{"formula": "Sr2TbCu2GaO7", "sg": "Ima2", "case": "at 600 K", "xc": "r²SCAN", "median free path (heat carriers) [nm]": 4.6, "median speed (heat carriers) [km/s]": 2.6, "median lifetime (heat carriers) [ps]": 2.1}
{"formula": "Ti4C2AsSe", "sg": "P-6m2", "xc": "r²SCAN", "electrons per atom (filled shells, As 4p)": 3.7, "band centre from the Fermi level (filled shells, As 4p) [eV]": -3.20, "electrons per atom (filled shells, Se 4p)": 4.6, "band centre from the Fermi level (filled shells, Se 4p) [eV]": -4.63}
{"formula": "RhGeS3", "sg": "#11", "xc": "r2SCAN+rVV10", "unscreened plasma energy of free electrons [eV]": 1.94, "least unscreened plasma energy over polarisations [eV]": 1.50, "lowest plasmon [eV]": 21.00, "interband onset [eV]": 0.54, "sunlight absorbed by an opaque piece [%]": 57, "daylight through a 10 nm film [%]": 31}
{"formula": "La6Bi3Sb2Se", "sg": "#12", "xc": "r2SCAN+rVV10", "states at Fermi level with spin-orbit coupling [per eV per atom]": 0.25}